Calculated properties

| formula | symmetry | case | method | remark | midgap formation energy [eV] |
|---|---|---|---|---|---|
| half-Heusler RhZrSb | - | C(Sb) defect, at the defect's most favorable μ limit | r2SCAN with HSE06 band edges | further charges may be stable | 4.82 |
| c-Zr3N4 | I-43d | P on N's site, in equilibrium with the phases into which the crystal would decompose | r2SCAN with HSE06 band edges | - | 5.62 |
| Ca₂SiSe₄ | Pnma | Caᵢ defect, at the defect's most favorable μ limit | r2SCAN+rVV10 with HSE06 band edges | further charges may be stable | 2.61 |
| kesterite SnZnCu₂S₄ | - | N(S) defect, at the defect's most favorable μ limit | r2SCAN with HSE06 band edges | - | 2.64 |